DFT results

r²SCAN+rVV10 run on LiSn2Te3 (P-3m1) finished: magnetic moment = 0.00 Bohr magnetons per atom
r²SCAN+rVV10 with HSE06 band edges run on CsTmS2 (R-3m), P on S's site, in the growth that favours it most finished: formation energy E_f of the defect with charge +3 for a Fermi level at the top of the valence band = -0.23 eV, formation energy E_f of the defect with charge +2 for a Fermi level at the top of the valence band = 0.21 eV, formation energy E_f of the defect with charge +1 for a Fermi level at the top of the valence band = 0.82 eV, formation energy E_f of the defect with charge 0 for a Fermi level at the top of the valence band = 1.66 eV, formation energy E_f of the defect with charge -1 for a Fermi level at the top of the valence band = 2.99 eV